Computed values

Formula & Symmetry & System & Method & Remark & Result \\
\hline
In2TiO5 & Cmcm & at 300 K & r²SCAN & - & frequency below which heat is carried (50%) 54 cm-1; frequency below which heat is carried (90%) 193 cm-1 \\
spinel CuAl5S8 & - & - & r²SCAN & - & rms displacement along one axis at 0 K (Cu) 0.048 Å; rms displacement along one axis at 0 K (Al) 0.051 Å; rms displacement along one axis at 0 K (S) 0.047 Å \\
In2AlAs3 & C2221 & - & r²SCAN & - & lowest optical phonon at the zone centre (negative if imaginary) 54.72 cm⁻¹; mean lattice thermal conductivity at 300 K 14.84 W/(m K); mean lattice thermal conductivity at 300 K with a single isotope of each element 14.86 W/(m K) \\
single-layer HfS2 on an Al (100) electrode & - & - & r2SCAN+rVV10 & - & unrelaxed work of separation 0.407 J/m²; spacing 2.963 Å; work function of the contact 4.378 eV; change of vacuum level on adding the sheet 0.755 eV \\
In3SnGeBiAs2 & R3m & - & r²SCAN & - & theoretical band gap 0.00 eV \\
BiGeS4 & P-1 & - & r2SCAN+rVV10 & - & density 4.51 g/cm³; energy above competing phases 28 meV/atom; cohesive energy 3.51 eV/atom \\
ZnTa2O6 & Pbcn & Zn on the Ta site (Zn_Ta), Wyckoff position 4c at (0, 0.78, 0.25) & r2SCAN with HSE06 band edges & further charges may be stable & unpaired electrons (charge -2) 1; unpaired electrons (charge -3) 0.00 \\
VCrPd6 & P4/mmm & - & r²SCAN & - & field gradient Vzz (V) -1.04 ×10²¹ V/m²; field gradient's asymmetry (V) 0.00; quadrupole coupling size (V) 1.31 MHz; highest NQR line (V) 0.280 MHz; field gradient Vzz (Cr) -0.97 ×10²¹ V/m²; field gradient's asymmetry (Cr) 0.00 \\
RbCaICl2 & P4/mmm & - & r2SCAN+rVV10 & - & mean electron mass 0.40 m_e \\
Rb2KCrH6 & Fm-3m & - & r²SCAN & - & electron density of states mass 2.1 m_e; effective density of conduction states at 300 K 7.4e+19 per cm³; distance to the next conduction band of its spin 0.08 eV; distance to the next valence band of its spin 0.00 eV \\
Tl2ZrCl4Br2 & C2/m & - & HISS & - & theoretical smallest direct gap 4.822 eV; hole mass (harmonic mean over directions) 1.444 m_e \\
Cr5B2P & I4/mcm & - & r²SCAN & - & absorption of a small sphere in water (400 to 700 nm) 12 μm²/μm³; absorption of a small sphere in water (700 to 1350 nm) 4.0 μm²/μm³ \\
LaY2Mg & P4/mmm & - & r²SCAN & - & absorption of a small sphere in water (400 to 700 nm) 18 μm²/μm³; absorption of a small sphere in water (700 to 1350 nm) 5.6 μm²/μm³ \\
Be2CuGaSe4 & I-42m & - & PBE0 & - & theoretical band gap 3.48 eV \\
Hg4ZnSe2Te3 & R3m & - & GAM & - & lowest optical phonon at the zone centre (negative if imaginary) 15.83 cm⁻¹ \\
C14H24N2NiO15P4 & C2/c & - & PBEsol+DMFT & - & largest lasting moment of a d shell in the paramagnet 1.843 μB; largest instantaneous moment of a d shell 1.888 μB \\
UFe2P2 & P4/nmm & under biaxial strain of +1.5% in the (001) plane & GGA-PBEsol & - & volume 13.4 Å³/atom \\
Cd2AsI & I-42d & at the lattice parameters of Cd2AsBr & GGA-PBEsol & - & lowest optical phonon at the zone centre (negative if imaginary) 13.77 cm⁻¹ \\
MnFe3O5 & Cmcm & double counting: fixed, bands: pbesol, kelvin: 600 & PBEsol+DMFT at 600 K with a fixed double counting & - & magnetic ions' share of the states at the poorer edge of the gap by DMFT, taken as 0 if there is no gap or a wide band sets it 0.00 % \\
film of SiO2 (100) (I-42d) on cubic SnF3 (110) & - & - & r2SCAN+rVV10 & - & shortest distance across 1.58 Å \\
amorphous Ta2O5 & - & electrons trapped by the film itself, site average & HSE & this method failed its lab check; a learned potential made the glass & transition level above valence band (0/-1) 4.60 eV; transition level below conduction band (0/-1) 0.28 eV; transition level above valence band (-1/-2) 4.71 eV; transition level below conduction band (-1/-2) 0.18 eV; transition level above valence band (0/-2) 4.65 eV; transition level below conduction band (0/-2) 0.23 eV \\
MnPd3Ag4 & Immm & no spin & MS1 & - & density of states within about 0.4 eV of the Fermi level 1.032 states/eV per atom \\
LiCdZn2F8 & C2/m & - & r²SCAN & - & mean Bader charge (Li) 0.93 e; mean Bader charge (Cd) 1.57 e; mean Bader charge (Zn) 1.63 e; mean Bader charge (F) -0.72 e \\
YPdGa & Pnma & - & r²SCAN & - & electrons per atom (filled shells, Y 4d) 2.0; band centre from the Fermi level (filled shells, Y 4d) -2.41 eV; electrons per atom (filled shells, Pd 4d) 9.2; band centre from the Fermi level (filled shells, Pd 4d) -3.51 eV; electrons per atom (filled shells, Ga 4s) 1.2; band centre from the Fermi level (filled shells, Ga 4s) -6.60 eV \\